Simulation summary

Ni2ZrRuCl12 (Pc) by PBEsol+DMFT at 600 K => magnetic ions' share of the states at the poorer edge of that gap 66 %